Crystal	Symmetry	Functional	Result
ordered CuAlTe$_{1.5}$Se$_{0.5}$	Pmn2$_{1}$, #31	r²SCAN+rVV10	unit cell volume 408.0 Å³; number of atoms in the cell 16; volume per atom 25.50 Å³
Ge4 Nb1 Ti1	F222, #22	DFT (r2SCAN)	unit cell volume 384.5 Å³; number of atoms in the cell 24